First-principles data

Calculations on MnSiCl₆ (R3, #146) with rev-vdW-DF2 yield a unit cell volume (hexagonal axes, Z = 3) of 545.8 Å³.
Calculations on lithium metatitanate (Immm, #71) with r2SCAN+U yield a unit cell volume of 102.8 Å³ and a number of atoms in the cell of 12.
With GGA-PBEsol, we obtain for antifluorite dicopper sulfide a unit cell volume (Z = 4) of 164.4 Å³.
Calculations on Nb₂AlC MAX phase (P6₃/mmc, #194) with optB88-vdW yield a unit-cell volume of 117.4 Å³, a number of atoms in the cell of 8 and a volume per atom of 14.68 Å³.
With GGA-PBE, we obtain for Y₃LuO₆ (Cm, #8) a unit cell volume of 269.8 Å³ and a number of atoms in the cell of 20.
With r2SCAN+rVV10, we obtain for PtTe₂Cl₆ (P1̄, #2) a conventional cell volume (Z = 1) of 252.5 Å³.
With r2SCAN+SOC, we obtain for Hf₂PtAl₃ (Cmmm, #65) a unit cell volume (Z = 2) of 205.2 Å³ and a volume per atom of 17.10 Å³.
With r2SCAN meta-GGA, we obtain for Re4Al3 (P4/nmm) a cell volume of 197.8 Å³ and a number of formula units Z of 2.